Computed values

With DFT (r2SCAN), we obtain for the (001) surface of Mn5Ga6 [Immm] (5.9 Å film) an avg. NN distance rNN of 2.611 Å, a geometric slab thickness excluding atomic radii of 4.850 Å and a minimum nearest-neighbour distance of 2.589 Å.

With DFT (r2SCAN), we obtain for a neutral B vacancy in MoAlB MAB phase (B-rich) a ΔEf of 1.07 eV.

Calculations on the (001) surface plane of TmPtAl [Pnma] (top layer Tm, then Pt) with DFT (r2SCAN) yield a γ_surf of 1.66 J/m².

With DFT (r2SCAN), we obtain for Fe5GaIn2 [P4/mmm] (at 15 GPa) a net spin moment of 1.55 μB/atom.

With r2SCAN+rVV10, we obtain for a trigonal CaMg2N2(0001)/hexagonal SrTa4O11(11-20) junction an interfacial work of separation of 1.99 J/m², a shortest nearest-neighbor distance across the interface of 1.88 Å and an interface dipole potential of -1.74 eV.

Calculations on Ruddlesden–Popper Sr3Ti2O7 with B3LYP yield a formation energy from the elements of -3.38 eV atom⁻¹.

With r2SCAN+rVV10, we obtain for CsKGeSe2S [C2/m] an energy offset between the first and second valence bands of 0.01 eV.

Calculations on Cu2ZnAlS4 [I-42m] with DFT (r2SCAN) yield a Cu 3d partial density of states at the Fermi level per eV per Cu atom of 0.92, a Zn 3d partial density of states at the Fermi level per eV per Zn atom of 0.027, an Al 3p partial density of states at the Fermi level per eV per Al atom of 0.031 and a S 3p partial density of states at the Fermi level per eV per S atom of 0.53.

With DFT (r2SCAN), we obtain for Cu3Au3Ta2Te8 [R3m] (temperature: 300) a lattice thermal conductivity along [001] at 300 K obtained by solving the BTE with r2SCAN force constants of 1.83 W/(m·K).

Calculations on PbMnO(BO3) [Pnma] (at 600 K) with r2SCAN+U yield a grain-interior phonon thermal conductivity parallel to a at 100 nm grain size of 0.94 W/(m·K), a lattice contribution to the thermal conductivity along b within one grain of size 100 nm of 1.8 W/(m·K) and a lattice thermal conductivity κL of an individual 100 nm crystallite along the c axis of 1.4 W/(m·K).

Calculations on Co2HfIn [Fm-3m] with DFT (r2SCAN) (remark: metallic, and in good metals electrons carry most of the heat) yield a B/G of 1.57, a longitudinal speed of sound of 4.91 km/s, a shear-wave speed cs of 2.88 km/s, an average sound speed v_avg of 3.19 km/s, a Debye temperature of 383 K and a lower limit of lattice thermal conductivity of 0.97 W/(m·K).

Calculations on ZrTiMoLi [F-43m] with DFT (r2SCAN) yield a λep of 0.513 and an electron mean free path at 300 K of 4.497 nm.